{"compound": "Ti3NbAl2", "space_group": "P4/mmm, tetragonal", "method": "HSE06", "density of states within about 0.2 eV of the Fermi level [states/eV per atom]": 0.496}
{"compound": "K2ZnSi2O6", "space_group": "C222_1, orthorhombic", "system": "positive charge carriers (holes)", "method": "HSE06 + SOC", "remark": "The holes are so heavy that they may hop rather than move in bands, which the calculation assumes", "Seebeck coefficient at 300 K (doping 1e+18 per cm³) [μV/K]": 743, "Seebeck coefficient at 300 K (doping 1e+19 per cm³) [μV/K]": 545, "Seebeck coefficient at 300 K (doping 1e+20 per cm³) [μV/K]": 348, "Seebeck coefficient at 300 K (doping 1e+21 per cm³) [μV/K]": 162}
{"compound": "TlH2AsO4", "space_group": "I-42d", "method": "r2SCAN", "field gradient Vzz (Tl) [×10²¹ V/m²]": -2.97, "field gradient's asymmetry (Tl)": 0.00, "field gradient Vzz (H) [×10²¹ V/m²]": 0.45, "field gradient's asymmetry (H)": 0.18, "quadrupole coupling size (H) [MHz]": 0.031, "highest NQR line (H) [MHz]": 0.025}
{"compound": "CuMg6ZnO8", "space_group": "P4/mmm", "system": "(001) surface, ending in MgZnO2 over Mg2O2", "method": "r2SCAN", "work function [eV]": 3.55}
{"compound": "spinel cobalt rhodium oxide", "system": "gap: HSE06", "method": "r2SCAN with the gap of HSE06, with independent particles", "thickness for an optical density of 3 at 193 nm [nm]": 131, "film's refractive index n at 193 nm": 2.17, "film's extinction coefficient k at 193 nm": 0.80}
{"compound": "Zr4O", "space_group": "Cmce, orthorhombic", "method": "r2SCAN", "permittivity at 633 nm (ε1)": 2.0, "permittivity at 633 nm (ε2)": 26}
{"compound": "Sr2Ca2BiSbO", "space_group": "I4mm, tetragonal", "system": "temperature: 600 K", "method": "r2SCAN+rVV10", "median speed (heat carriers along the best direction) [km/s]": 2.0, "median lifetime (heat carriers along the best direction) [ps]": 6.8}
{"compound": "Hf2Cu3Ga4", "space_group": "Cmce, orthorhombic", "method": "r2SCAN", "colour CIELAB (L*)": 78, "colour CIELAB (a*)": 2, "colour CIELAB (b*)": 6, "colour CIELAB (C*)": 6}
{"compound": "K5Bi2Sb2 (100) surface", "space_group": "C2/m, monoclinic", "method": "r2SCAN", "work function [eV]": 2.08}
{"compound": "IrRhPd (0001) surface", "space_group": "P-3m1, trigonal", "system": "film thickness 13.3 Å", "method": "r2SCAN", "surface energy [J/m2]": 1.46}
{"compound": "BaAgZnF6", "space_group": "C2, monoclinic", "method": "r2SCAN", "magnetisation [T]": 0.077}
{"compound": "Na2Ni2Mo3O12", "space_group": "P-1, triclinic", "method": "r2SCAN+U", "largest atomic moment [μB]": 1.71, "magnetisation [T]": 0.00, "lead of parallel spins over the best other order [meV per magnetic atom]": -2}